Simulation summary

## AgMoO2(PO4) [No. 14], hydrogen at an interstitial site (H_i)
r2SCAN with HSE06 band edges results
remark: further charges may be stable
transition level above valence band (+1/0): 2.00 eV
transition level below conduction band (+1/0): 1.35 eV

## rock-salt strontium oxide [No. 225], iron dopant on a strontium site (FeSr)
HSE results
transition level above valence band (+2/+1): 0.54 eV
transition level below conduction band (+2/+1): 4.26 eV
transition level above valence band (+1/0): 2.04 eV
transition level below conduction band (+1/0): 2.76 eV
transition level above valence band (0/-1): 4.54 eV
transition level below conduction band (0/-1): 0.26 eV

## amorphous Ga0.4O0.6, fluorine dopant on an oxygen site (FO), mean value for the sites sampled
r²SCAN results
remark: the same calculation in HSE06 failed its lab check; a learned potential made the glass; only 2 of 6 sites gave a value
transition level above valence band (+1/0): 3.36 eV
transition level above valence band (0/-1): 2.38 eV

## ZnP2S6 [No. 15], zinc interstitial (Zn_i)
DD-RSH-CAM results
remark: further charges may be stable
transition level above valence band (+2/0): 1.95 eV
transition level below conduction band (+2/0): 1.65 eV

## monoclinic HfO2 [P21/c], Si on Hf's site next to Y on Hf's site
PBE0 results
transition level above valence band (0/-1): 1.37 eV

## C-type scandium oxide, vacancy–zirconium complex (VO–ZrSc)
PBE0 results
transition level above valence band (+3/+2): 3.38 eV
transition level above valence band (+2/+1): 4.05 eV
transition level above valence band (+1/0): 5.26 eV
transition level above valence band (0/-1): 5.66 eV
transition level above valence band (-1/-2): 5.98 eV

## amorphous HfAl2O5, La on Hf's site, mean over sites
r²SCAN results
remark: the same calculation in HSE06 failed its lab check; a learned potential made the glass
transition level above valence band (0/-1): 0.46 eV

## Ga2S3 [Imm2], interstitial Ga
DD-RSH-CAM results
transition level above valence band (+3/+1): 1.51 eV
transition level below conduction band (+3/+1): 1.64 eV
transition level above valence band (+1/-1): 2.39 eV
transition level below conduction band (+1/-1): 0.76 eV
transition level above valence band (-1/-3): 2.87 eV
transition level below conduction band (-1/-3): 0.28 eV

## CuGa2AsSe2 [No. 119], carbon dopant on an arsenic site (CAs)
r2SCAN with HSE06 band edges results
transition level above valence band (0/-1): 0.05 eV
transition level below conduction band (0/-1): 0.83 eV

## A-lanthanum oxide, hydrogen–hydrogen complex (H_i–H_i)
r²SCAN results
transition level above valence band (+2/0): 2.26 eV
transition level above valence band (0/-2): 2.95 eV

## HgIn4P4S [R3m], C on P's site, site 3a at 0 0 0.25
DD-RSH-CAM results
remark: further charges may be stable
transition level above valence band (+1/-1): 0.05 eV
transition level below conduction band (+1/-1): 1.18 eV

## Ba3MgSb2O9 [P63/mmc], Si on Sb's site
HSE results
transition level above valence band (+1/0): 1.20 eV
transition level below conduction band (+1/0): 3.62 eV
transition level above valence band (0/-1): 1.47 eV
transition level below conduction band (0/-1): 3.35 eV

## Rb6InP3S14 [No. 15], phosphorus-site vacancy (VP), 4e site (0, 0.94, 0.25)
HSE results
remark: further charges may be stable
transition level above valence band (+1/-1): 1.59 eV
transition level below conduction band (+1/-1): 1.47 eV

## amorphous Hf0.1667Si0.1667O0.6667, indium dopant on a silicon site (InSi), mean value for the sites sampled
HSE results
remark: this method failed its lab check; a learned potential made the glass
transition level above valence band (0/-1): 1.23 eV
transition level below conduction band (0/-1): 4.71 eV
transition level above valence band (-1/-2): 4.75 eV
transition level below conduction band (-1/-2): 1.19 eV
transition level above valence band (-2/-3): 4.40 eV
transition level below conduction band (-2/-3): 1.54 eV

## yttrium bismuth oxide (YBiO3) [No. 62], iron dopant on an yttrium site (FeY)
HSE results
transition level above valence band (+2/0): 0.14 eV
transition level below conduction band (+2/0): 3.80 eV
transition level above valence band (0/-1): 1.69 eV
transition level below conduction band (0/-1): 2.25 eV

## HgInAsSe [No. 160], hydrogen at an interstitial site (H_i)
HSE results
transition level above valence band (+1/0): 0.20 eV
transition level below conduction band (+1/0): 0.00 eV